Computed values

triclinic PdCrF6 (space group #2) by Boltzmann equation in the hybrid HSE06 => coherence fraction κC/κL at room temperature (HSE06, BTE) 3.54 %, HSE06 average phonon linewidth-to-frequency ratio at room temperature 2.4 %